Simulation summary

Calculations on PaMoO5 [C2/c] with r2SCAN yield a nearest neighbours (Mo–O) of 1.94 Å and a nearest neighbours (Pa–O) of 2.03 Å.
With r2SCAN+rVV10, we obtain for Bi2CrSe4 [C2/m] a nearest neighbours (Cr–Se) of 2.53 Å and a nearest neighbours (Bi–Se) of 2.77 Å.
Calculations on FeNiIr4Ga2 [P4/mmm] with r2SCAN yield a nearest neighbours (Ir–Ga) of 2.59 Å, a nearest neighbours (Ni–Ir) of 2.59 Å and a nearest neighbours (Fe–Ir) of 2.60 Å.
With r2SCAN+rVV10, we obtain for C14H14ClNO5 [P21] a nearest neighbours (H–O) of 0.97 Å, a nearest neighbours (C–H) of 1.08 Å, a nearest neighbours (C–O) of 1.21 Å, a nearest neighbours (O–N) of 1.22 Å, a nearest neighbours (C–C) of 1.38 Å and a nearest neighbours (C–Cl) of 1.74 Å.
Calculations on Rb3Tl3ZnF8 [R-3m] with r2SCAN yield a nearest neighbours (Zn–F) of 2.08 Å, a nearest neighbours (Rb–F) of 2.73 Å and a nearest neighbours (Tl–F) of 2.73 Å.
With r2SCAN+rVV10, we obtain for YAuGeTe3 [P21/m] a nearest neighbours (Au–Te) of 2.71 Å, a nearest neighbours (Ge–Te) of 2.83 Å and a nearest neighbours (Y–Te) of 2.98 Å.
Calculations on IrPtGe6S2 [P-1] with r2SCAN yield a nearest neighbours (Ge–S) of 2.37 Å, a nearest neighbours (Ir–Ge) of 2.42 Å and a nearest neighbours (Pt–Ge) of 2.49 Å.
With r2SCAN, we obtain for Cu3S2F2 [P21/c] a nearest neighbours (Cu–F) of 1.94 Å and a nearest neighbours (Cu–S) of 2.24 Å.
Calculations on C26H12N4S2 [P-1] with r2SCAN+rVV10 yield a nearest neighbours (C–H) of 1.08 Å, a nearest neighbours (C–N) of 1.16 Å, a nearest neighbours (C–C) of 1.36 Å and a nearest neighbours (C–S) of 1.73 Å.
Calculations on K2CuSi4O10 [P21/m] with r2SCAN+U yield a nearest neighbours (Si–O) of 1.58 Å, a nearest neighbours (Cu–O) of 1.93 Å and a nearest neighbours (K–O) of 2.69 Å.
Calculations on Rb6US6 [R-3] with r2SCAN+rVV10 yield a nearest neighbours (U–S) of 2.60 Å and a nearest neighbours (Rb–S) of 3.18 Å.
With r2SCAN, we obtain for Co2Si [Pbcm] a nearest neighbours (Co–Si) of 2.28 Å.